formula & space group & functional & formation energy [eV/atom] \\
\hline
Ti2FeNiIr2Al2 & P-4m2 & r2SCAN & -0.83 \\
La2MgCo2 & P4/mbm & r2SCAN & 0.04 \\